Computed values

compound, space group, system, theory, trapping energy [eV], level above valence band [eV], distortion energy [eV], hopping barrier [eV]
Ge2K2O7Zr, #15, self-localized hole, r2SCAN meta-GGA, 1.11, 2.66, 1.55, 0.09